Rh-Ni-Mg-In compound Rh2Ni2Mg3In (space group #69) by optB88-vdW => cell volume 486.3 Å³, number of atoms in the cell 32, volume per atom 15.20 Å³
Ge3Si (space group #187) by DFT (LDA) => volume of the unit cell 174.5 Å³, number of formula units Z 2
K2SbNbO6 (space group #123) by PET-OMAD-S (machine-learned potential) => volume of the unit cell 126.6 Å³, number of formula units Z 1
La-Hg-Sn compound La2Hg3Sn3 (space group #47) by DFT (r2SCAN) => volume of the unit cell 215.2 Å³, number of atoms in the cell 8, volume per atom 26.90 Å³
tungsten mononitride (space group #186) by PET-OMat-S (machine-learned potential) => unit cell volume (Z = 2) 47.79 Å³, volume per atom 11.95 Å³
ZrSnO4 (space group Cmmm) by DFT (r2SCAN) => unit cell volume 150.2 Å³, number of formula units Z 2
Ca2SnGeS4 (space group #10) by DFT (LDA) => unit cell volume 174.6 Å³, number of formula units Z 1
InSbS (space group C2/m) by r²SCAN+rVV10 => conventional cell volume 354.4 Å³, number of atoms in the cell 12, volume per atom 29.53 Å³
W-Nb-Al compound W5NbAl2 (space group #115) by hybrid DFT (HSE06) => unit cell volume 124.1 Å³, number of formula units Z 1
zirconium iridium silicide Zr4Ir4Si7 (space group #139) by DFT (r2SCAN) => volume of the unit cell 937.2 Å³, number of atoms in the cell 60, volume per atom 15.62 Å³
RbGeTe3 (space group #2) by r²SCAN+rVV10 => unit cell volume (10 atoms) 370.2 Å³
Sr-Mg-Bi compound Sr2MgBi2 (space group #36) by hybrid DFT (HSE06) => volume of the unit cell 717.7 Å³, number of formula units Z 4, volume per atom 35.89 Å³
WReO6 (space group P4/mmm) by PET-OMAD-S (machine-learned potential) => unit cell volume (8 atoms) 107.9 Å³
ScGe2TaO6 (space group Amm2) by DFT-PBEsol => cell volume 264.6 Å³, number of formula units Z 2, volume per atom 13.23 Å³
iron platinum (space group #221) by DFT-PBE (remark: not the ground state) => unit-cell volume 28.54 Å³, number of atoms in the cell 2
magnesium nickel oxide MgNi2O4 (space group #88) by r²SCAN+U => unit-cell volume 277.8 Å³, number of formula units Z 4
LaHfSbO6 (space group Pna21) by r²SCAN+rVV10 => volume of the unit cell 478.4 Å³, number of formula units Z 4
Sb4SeS (space group #164) by r²SCAN+D3(BJ) => cell volume V 326.3 Å³, number of atoms in the cell 12, volume per atom 27.19 Å³
C15 LuFe2 by r²SCAN+D3 => conventional cell volume 368.9 Å³, number of atoms in the cell 24, volume per atom 15.37 Å³
C16Cl8N2 (space group #2) by PET-OMat-S+D3(BJ) (machine-learned potential) => volume of the conventional unit cell 415.2 Å³, number of formula units Z 1
TiS2 (space group P-3m1) by PBE+D3(BJ) => unit cell volume (Z = 1) 53.78 Å³
caesium azide (space group #166) by optB88-vdW => unit cell volume (hexagonal axes) 320.8 Å³, number of formula units Z 3, volume per atom 26.73 Å³
scandium nickel boride ScNi4B (space group #191) by DFT (r2SCAN) => cell volume (Z = 2) 137.2 Å³, volume per atom 11.43 Å³
ZrSeBr (space group #59) by rev-vdW-DF2 => unit cell volume 152.6 Å³, number of formula units Z 2, volume per atom 25.43 Å³